{"formula": "Hf3Zr4Ti intermetallic", "sg": "#25", "xc": "r²SCAN", "ΔHf [eV atom⁻¹]": 0.07}
{"formula": "copper molybdenum oxide Cu2MoO5", "sg": "#12", "xc": "r²SCAN+U", "ΔHf [eV atom⁻¹]": -1.36}